Calculated properties

Task: estimate the DFT (PBEsol) result for PdAu2 (space group C2/m) (ε_[010] = -3.6%, uniaxial) (remark: doubtful).
Answer: ΔE vs. the undeformed cell 3.906 meV atom⁻¹

Q: What does r2SCAN meta-GGA give for Sr2CuIn7 (space group P-4m2)?
A: The density of electronic states at εF is 0.26 per eV per atom.

Q: What does r2SCAN meta-GGA give for Mn3Co4Ge (space group I4/mmm) (remark: the magnetic order is undecided)?
A: The net spin moment is 1.03 μ_B/atom.

Q: What does r2SCAN meta-GGA give for Ca5InSi2 (space group I4/mcm)?
A: The stiffness coefficient c11 is 76.1 GPa, the stiffness coefficient c12 is 25.7 GPa, the stiffness coefficient c13 is 22.3 GPa, the stiffness coefficient c33 is 55.8 GPa, the stiffness coefficient c44 is 24.1 GPa and the stiffness coefficient c66 is 40.8 GPa.